{"formula": "tetragonal InCuPt2", "sg": "No. 123", "xc": "DFT (r2SCAN)", "magnetic moment per formula unit [μB]": 0.00}
{"formula": "tetragonal Co6VGe", "sg": "No. 123", "xc": "TASK", "remark": "doubtful; another spin order may be lower", "magnetic moment per formula unit [μB]": 6.55}
{"formula": "trigonal RuMn2C6As6", "sg": "No. 162", "xc": "r2SCANh", "remark": "another spin order may be lower", "magnetic moment per formula unit [μB]": 10.00}
{"formula": "RbAuO2", "sg": "Cmcm", "xc": "DFT (r2SCAN)", "magnetic moment per formula unit [μB]": 0.00}
{"formula": "orthorhombic Pt4Co2FeMn", "sg": "No. 25", "xc": "DFT (PBEsol)", "remark": "another spin order may be lower", "magnetic moment per formula unit [μB]": 10.98}
{"formula": "cubic CoTi", "sg": "No. 221", "xc": "MS-PBEl", "remark": "doubtful", "magnetic moment per formula unit [μB]": 0.88}
{"formula": "rhombohedral CaLi4O3", "sg": "No. 166", "xc": "DFT (r2SCAN)", "magnetic moment per formula unit [μB]": 0.00}
{"formula": "rhombohedral RbTaB2O6", "sg": "No. 166", "xc": "DFT (r2SCAN)", "magnetic moment per formula unit [μB]": 0.00}
{"formula": "rhombohedral MnZnSe2", "sg": "No. 160", "xc": "PW91", "remark": "other calculations of this phase find no net moment", "magnetic moment per formula unit [μB]": 5.00}
{"formula": "monoclinic Mg5CaO6", "sg": "No. 12", "xc": "DFT (r2SCAN)", "magnetic moment per formula unit [μB]": 0.00}
{"formula": "tetragonal SrZnC2O6", "sg": "No. 113", "xc": "DFT (r2SCAN)", "magnetic moment per formula unit [μB]": 0.00}
{"formula": "triclinic Mg5GdSr5LiO12", "sg": "No. 2", "xc": "DFT (r2SCAN)", "magnetic moment per formula unit [μB]": 0.00}
{"formula": "rhombohedral SnNiO3", "sg": "No. 161", "xc": "r2SCAN+U", "magnetic moment per formula unit [μB]": 0.00}
{"formula": "monoclinic IrSrO4", "sg": "No. 13", "xc": "DFT (r2SCAN)", "magnetic moment per formula unit [μB]": 0.00}
{"formula": "orthorhombic NbMn2TiO8", "sg": "No. 65", "xc": "DFT (PBEsol)", "remark": "not the ground state", "magnetic moment per formula unit [μB]": 6.15}
{"formula": "hexagonal Sn2Ru3La", "sg": "No. 191", "xc": "r2SCAN+rVV10", "remark": "another spin order may be lower", "magnetic moment per formula unit [μB]": 1.53}